Calculations on TiNi2Cu (P4/mmm) with DFT (r2SCAN) yield a cell volume (Z = 1) of 48.00 Å³.
Calculations on orthorhombic PtSi with PET-OMat-S (machine-learned potential) yield a cell volume of 122.5 Å³ and a number of atoms in the cell of 8.
Calculations on FePt8 (I4/mmm, #139) with DFT (PBEsol) yield a cell volume (18 atoms) of 264.6 Å³.
Calculations on B2 NiBe with DFT (PBE) yield a cell volume of 17.80 Å³, a number of atoms in the cell of 2 and a volume per atom of 8.900 Å³.
Calculations on GeSi3 (P3m1, #156) with DFT (LDA) yield a cell volume of 80.20 Å³ and a number of formula units Z of 1.
With DFT (PBEsol), we obtain for VAl2 (Cmmm, #65) a cell volume of 171.5 Å³ and a number of formula units Z of 4.
With DFT (PBEsol), we obtain for La2O2Se (P-3m1, #164) a cell volume (Z = 1) of 100.8 Å³ and a volume per atom of 20.16 Å³.
Calculations on RuAgPt2 (P3m1, #156) with vdW-DF2 yield a cell volume (4 atoms) of 69.48 Å³ and a volume per atom of 17.37 Å³.
Calculations on Cr3As2O8 (P21/c, #14) with PBE+U yield a cell volume of 355.7 Å³ and a number of atoms in the cell of 26.
With DFT (r2SCAN), we obtain for 1:2 ordered perovskite Ba3MgTa2O9 a cell volume (15 atoms) of 205.3 Å³.
With PET-MAD-S 1.6 (machine-learned potential), we obtain for ScIn2YN4 (P3m1, #156) a cell volume of 126.3 Å³, a number of formula units Z of 1 and a volume per atom of 15.78 Å³.
Calculations on MnPtCoSn (F-43m, #216) with SOGGA11 yield a cell volume of 252.5 Å³ and a number of atoms in the cell of 16.
Calculations on LaAlSi (I41md, #109) with DFT (PBE) yield a cell volume of 274.8 Å³ and a number of atoms in the cell of 12.
Calculations on In3P2As (P-4m2, #115) with GFN1-xTB (tight binding) yield a cell volume of 324.4 Å³ and a number of atoms in the cell of 12.
Calculations on LaIr3 (R-3m) with DFT (LDA) yield a cell volume (hexagonal axes) of 640.8 Å³ and a number of formula units Z of 9.
With DFT (PBE), we obtain for Sr2NiTeO6 (P4/mcc, #124) (remark: not the ground state) a cell volume of 258.9 Å³, a number of atoms in the cell of 20 and a volume per atom of 12.94 Å³.
Calculations on Li2BaMgAsPO8 (P3, #143) with MACE-MPA-0 (machine-learned potential) yield a cell volume of 168.4 Å³ and a number of atoms in the cell of 14.
With DFT (r2SCAN), we obtain for Li12Mo5O20(AsO4) (P1, #1) a cell volume of 557.3 Å³, a number of formula units Z of 1 and a volume per atom of 13.27 Å³.
Calculations on La2RhSi3 (P6/mmm) with DFT (r2SCAN) yield a cell volume of 260.3 Å³, a number of formula units Z of 2 and a volume per atom of 21.69 Å³.
With DFT (PBEsol), we obtain for SrLaAg2P2 (P-3m1, #164) a cell volume (6 atoms) of 132.9 Å³ and a volume per atom of 22.15 Å³.
Calculations on Zn15Hf16OsO48 (P1) with DFT (r2SCAN) yield a cell volume (80 atoms) of 924.0 Å³.
With r²SCAN+rVV10, we obtain for SBr2 (Fdd2) a cell volume of 755.5 Å³ and a number of formula units Z of 8.
With DFT (r2SCAN), we obtain for Lu2Pt (P-3m1, #164) a cell volume (Z = 1) of 82.86 Å³.
With PET-MAD-S 1.6 (machine-learned potential), we obtain for Mg2MoN2F (P-6m2, #187) a cell volume of 67.11 Å³, a number of formula units Z of 1 and a volume per atom of 11.18 Å³.